DFT results

We ran r2SCAN+rVV10 on La4PdSe2S in P2/m, no. 10 and found that its G is 30.7 GPa, its Young's modulus is 80.8 GPa, its Poisson ratio is 0.32, its density is 6.44 g/cm^3, its bulk modulus B is 72.6 GPa and its universal elastic anisotropy index is 0.62.
When MnTaSe3 in P21/m (at 4 GPa) is calculated with rMS-RPBEl, the magnetic moment is 0.00 μB per atom.